Computed values

Formula; Symmetry; System; Functional; Remark; Result
GaSi2PO2N4; P1; temperature: 300; r2SCAN; -; "r2SCAN-BTE phonon thermal conductivity at 300 K, maximised over all directions 50.52 W/mK; direction-averaged phonon thermal conductivity of the isotopically pure crystal at 300 K from the Boltzmann transport equation with r2SCAN 46.35 W/mK; proportion of heat-carrying phonon scattering due to four-phonon interactions in an r2SCAN BTE calculation at 300 K 7.5 %; phonon mean free path at which the normalized cumulative κ_L reaches 0.5 (BTE with r2SCAN, T = 300 K) 386.5 nm; lattice thermal conductivity along the a axis at 300 K from the Boltzmann transport equation with r2SCAN 43.46 W/mK; component of the lattice thermal conductivity tensor along b at 300 K (DFT-r2SCAN, BTE) 39.70 W/mK"
AlMgAsSe; R3m; temperature: 300, grain: 20; r2SCAN; -; "r2SCAN-BTE phonon thermal conductivity at 300 K, maximised over all directions 33.12 W/mK; direction-averaged phonon thermal conductivity of the isotopically pure crystal at 300 K from the Boltzmann transport equation with r2SCAN 31.63 W/mK; proportion of heat-carrying phonon scattering due to four-phonon interactions in an r2SCAN BTE calculation at 300 K 14.4 %; phonon mean free path at which the normalized cumulative κ_L reaches 0.5 (BTE with r2SCAN, T = 300 K) 109.5 nm; lattice thermal conductivity along the a axis at 300 K from the Boltzmann transport equation with r2SCAN 33.12 W/mK; component of the lattice thermal conductivity tensor along b at 300 K (DFT-r2SCAN, BTE) 33.12 W/mK"
Sc2CdS4 thiospinel; -; -; r2SCAN; -; r2SCAN-BTE phonon thermal conductivity at 300 K, maximised over all directions 6.78 W/mK
Mg3CaGeN4; I4_1/a; -; r2SCAN; -; r2SCAN-BTE phonon thermal conductivity at 300 K, maximised over all directions 4.66 W/mK
ordered Hg0.5Cd0.5S; I-42d; temperature: 300; r2SCAN+rVV10; -; "r2SCAN-BTE phonon thermal conductivity at 300 K, maximised over all directions 0.72 W/mK; direction-averaged phonon thermal conductivity of the isotopically pure crystal at 300 K from the Boltzmann transport equation with r2SCAN 0.66 W/mK; 4-phonon to total scattering rate ratio τ_4ph⁻¹/τ_tot⁻¹ for heat-carrying modes at 300 K (r2SCAN with dispersion correction) 40 %; phonon mean free path at which the normalized cumulative κ_L reaches 0.5 (BTE with r2SCAN, T = 300 K) 5.0 nm; lattice thermal conductivity along the a axis at 300 K from the Boltzmann transport equation with r2SCAN 0.63 W/mK; component of the lattice thermal conductivity tensor along b at 300 K (DFT-r2SCAN, BTE) 0.63 W/mK"
Ca2Sr2As2O; I4/mmm; -; r2SCAN; -; r2SCAN-BTE phonon thermal conductivity at 300 K, maximised over all directions 4.29 W/mK
zircon-type CeSiO4; -; temperature: 300; r2SCAN; -; "r2SCAN-BTE phonon thermal conductivity at 300 K, maximised over all directions 12.97 W/mK; direction-averaged phonon thermal conductivity of the isotopically pure crystal at 300 K from the Boltzmann transport equation with r2SCAN 11.24 W/mK; proportion of heat-carrying phonon scattering due to four-phonon interactions in an r2SCAN BTE calculation at 300 K 5.2 %; phonon mean free path at which the normalized cumulative κ_L reaches 0.5 (BTE with r2SCAN, T = 300 K) 36.8 nm; lattice thermal conductivity along the a axis at 300 K from the Boltzmann transport equation with r2SCAN 10.31 W/mK; component of the lattice thermal conductivity tensor along b at 300 K (DFT-r2SCAN, BTE) 10.31 W/mK"
Si7S4; I-42m; temperature: 300; r2SCAN; -; "r2SCAN-BTE phonon thermal conductivity at 300 K, maximised over all directions 7.02 W/mK; direction-averaged phonon thermal conductivity of the isotopically pure crystal at 300 K from the Boltzmann transport equation with r2SCAN 6.03 W/mK; proportion of heat-carrying phonon scattering due to four-phonon interactions in an r2SCAN BTE calculation at 300 K 34.7 %; phonon mean free path at which the normalized cumulative κ_L reaches 0.5 (BTE with r2SCAN, T = 300 K) 67.4 nm; lattice thermal conductivity along the a axis at 300 K from the Boltzmann transport equation with r2SCAN 5.46 W/mK; component of the lattice thermal conductivity tensor along b at 300 K (DFT-r2SCAN, BTE) 5.46 W/mK"
W6VO12; R3; temperature: 300, grain: 50; r2SCAN; without scattering by spins; "r2SCAN-BTE phonon thermal conductivity at 300 K, maximised over all directions 20.32 W/mK; direction-averaged phonon thermal conductivity of the isotopically pure crystal at 300 K from the Boltzmann transport equation with r2SCAN 14.25 W/mK; lattice thermal conductivity along the a axis at 300 K from the Boltzmann transport equation with r2SCAN 11.14 W/mK; component of the lattice thermal conductivity tensor along b at 300 K (DFT-r2SCAN, BTE) 11.14 W/mK; lattice thermal conductivity κ_L in the c direction at 300 K from the phonon BTE with the r2SCAN functional 20.32 W/mK"
MoW3Hg2Se6S2; P-3m1; temperature: 300; r2SCAN+rVV10; -; "r2SCAN-BTE phonon thermal conductivity at 300 K, maximised over all directions 11.36 W/mK; direction-averaged phonon thermal conductivity of the isotopically pure crystal at 300 K from the Boltzmann transport equation with r2SCAN 8.13 W/mK; proportion of heat-carrying phonon scattering due to four-phonon interactions in an r2SCAN BTE calculation at 300 K 13.0 %; phonon mean free path at which the normalized cumulative κ_L reaches 0.5 (BTE with r2SCAN, T = 300 K) 51.7 nm"
Ruddlesden-Popper SnBa2O4; I4/mmm; -; r2SCAN; -; r2SCAN-BTE phonon thermal conductivity at 300 K, maximised over all directions 6.70 W/mK
Sn2Tl2TeS4; C2/c; temperature: 300; r2SCAN+rVV10; -; "r2SCAN-BTE phonon thermal conductivity at 300 K, maximised over all directions 0.68 W/mK; direction-averaged phonon thermal conductivity of the isotopically pure crystal at 300 K from the Boltzmann transport equation with r2SCAN 0.60 W/mK; proportion of heat-carrying phonon scattering due to four-phonon interactions in an r2SCAN BTE calculation at 300 K 20.5 %; phonon mean free path at which the normalized cumulative κ_L reaches 0.5 (BTE with r2SCAN, T = 300 K) 18.9 nm; lattice thermal conductivity along the a axis at 300 K from the Boltzmann transport equation with r2SCAN 0.67 W/mK; component of the lattice thermal conductivity tensor along b at 300 K (DFT-r2SCAN, BTE) 0.52 W/mK"